First-principles data

Formula  Symmetry  Theory  Result
chromium(II) orthosilicate  Fddd  r²SCAN0  unit cell volume 608.7 Å³; number of formula units Z 8
GdBaS$_{2}$  R-3m  DFT (PBEsol)  unit cell volume (hexagonal axes) 305.4 Å³; number of formula units Z 3
ZrV2C  Cmcm  r²SCAN+SOC  unit cell volume 205.2 Å³; number of formula units Z 4
Ga4Al4SiGe3O20  P1  r2SCAN meta-GGA  unit cell volume 372.2 Å³; number of formula units Z 1